First-principles data

| Compound | Space group | Method | Result |
|---|---|---|---|
| PbHgSTe | #123 | r²SCAN+SOC | near-Fermi-level density of states (DOS, window half-width ≈ 0.2 eV) 0.356 states/eV per atom |
| BaNiF4 (barium nickel fluoride) | #36 | r2SCAN meta-GGA | crystal density 5.21 g/cc; E_hull (compound itself excluded from the hull) 1 meV/atom; atomization energy per atom 4.94 eV per atom |